Simulation summary

AlSb3Se6 (P21/m, monoclinic) | r2SCAN+rVV10 | electrons per atom (filled shells, Al 3p) 1.7 | electrons per atom (filled shells, Sb 5s) 1.9 | band centre from the valence band top (filled shells, Sb 5s) -8.64 eV | electrons per atom (filled shells, Sb 5p) 2.5 | electrons per atom (filled shells, Se 4p) 4.5 | band centre from the valence band top (filled shells, Se 4p) -2.95 eV
Ce5FN4 (C2/m, monoclinic) | r2SCAN | computed band gap 0.0 eV
LaPtAsO (P4/nmm) | MACE-MPA-0 (machine-learned potential) | lowest optical phonon at the zone centre (negative if imaginary) 57.72 cm⁻¹
LuBiO4 (lutetium bismuth oxide) (P21/c, monoclinic), +1% uniaxial strain along [001] | PET-MAD-S 1.6 (machine-learned potential) | volume 13 Å³/atom
B4Ca2Co4NO (Cmmm, orthorhombic), -2.4% uniaxial strain along [100] | PBEsol+DMFT | largest lasting moment of a d shell in the paramagnet 0.184 μB | largest instantaneous moment of a d shell 1.407 μB | mass enhancement of the quasiparticles 1.440
PtCu24Al7 intermetallic (Imm2, orthorhombic), Pt at infinite dilution | r2SCAN (remark: with the Pt on Cu) | heat of solution of the dopant -1.23 eV | heat of solution of the dopant at saturation 0.48 eV | change of volume by one atom of the dopant 4.5 Å³ | binding energy of the dopant with a vacancy 0.16 eV
BeP2Si(110) slab (I-42d, tetragonal) | r2SCAN | surface ionization energy 5.8 eV
AlBaGaPo4 (I222, orthorhombic) | vdW-DF-cx | volume 36 Å³/atom
TiNb4Ir5 intermetallic (P4/mmm, tetragonal) | r2SCAN | reflectance (450 nm) 61 % | reflectance (550 nm) 57 % | reflectance (633 nm) 53 % | reflectance (650 nm) 52 %
Ni4Pt5 intermetallic (P1, triclinic) | r2SCAN | states at the Fermi level 0.76 per eV per atom
BaP10 (Cmc21), C on P's site, site 4a at 0 0.45 0.94, in the growth that favours it most | r2SCAN with HSE06 band edges | formation energy with Fermi level at valence band top (charge +1) 1.96 eV | formation energy with Fermi level at valence band top (charge 0) 2.15 eV | formation energy with Fermi level at valence band top (charge -1) 2.83 eV
ordered In0.2Al0.8Sb (Imm2, orthorhombic), p-type conduction | HSE06 with spin–orbit coupling | highest power factor over relaxation time (with a coefficient of at least 100 microvolt per K, 300 K) 5.4 ×10¹⁰ W/(m K² s)